First-principles data

formula, symmetry, theory, cell volume V (Z = 2) [Å³]
monoclinic HfTaSnSe₆, Cm, r²SCAN+D3(BJ), 447.6